Calculated properties

According to SCAN+rVV10, GaNbO4 [F-43m] has a unit cell volume (Z = 4) of 596.3 Å³.
According to PBEsol, PdCuIn [P-6m2, hexagonal] has a unit cell volume (Z = 4) of 186.9 Å³.
At the GFN1-xTB (tight binding) level, ordered In0.5Ga0.25Al0.25N [Ama2, orthorhombic] shows a unit cell volume (32 atoms) of 471.5 Å³ and a volume per atom of 14.73 Å³.
At the r2SCAN+rVV10 level, RbMnBi [P4/nmm, tetragonal] shows a unit cell volume (6 atoms) of 197.3 Å³.